[MACE-MPA-0 (machine-learned potential)] yttrium gallium aluminum phosphide (YGa₂AlP₄) (Pm): conventional cell volume = 184.8 Å³, number of atoms in the cell = 8
[rVV10] HfTh2O3I6 (Cm): cell volume V (24 atoms) = 666.0 Å³
[r²SCAN] MgPd₆Ga intermetallic (Cmmm): conventional cell volume (16 atoms) = 239.4 Å³
[PET-OMat-S (machine-learned potential)] Ti₂RhAu₃ intermetallic (P4mm): volume of the unit cell (6 atoms) = 99.20 Å³
[TPSS] MgSiSb₂ (Pna2₁): unit cell volume = 492.8 Å³, number of formula units Z = 4
[r2SCAN+rVV10] Sr₂Si₃Al₅ (P-4m2): cell volume V (10 atoms) = 209.7 Å³, volume per atom = 20.97 Å³
[r²SCAN] L12 Ni₃Pt (Pm-3m): conventional cell volume (4 atoms) = 47.59 Å³, volume per atom = 11.90 Å³
[r²SCAN] molybdenum carbide (Mo₇C₂) (I4/mmm): volume of the unit cell (Z = 2) = 244.8 Å³
[r²SCAN] barium cobalt copper oxide (Ba₄CoCuO₆) (C2/m): cell volume (24 atoms) = 418.4 Å³
[PET-OMat-S (machine-learned potential)] indium aluminum phosphide (In₅Al₂P₇) (R3m): volume of the conventional unit cell (hexagonal axes) = 1039 Å³, number of formula units Z = 3
[r²SCAN] SiGe₂ (C222₁): volume of the conventional unit cell (Z = 8) = 478.1 Å³
[PBEsol] K3SF (Pm-3m): unit cell volume = 124.8 Å³, number of formula units Z = 1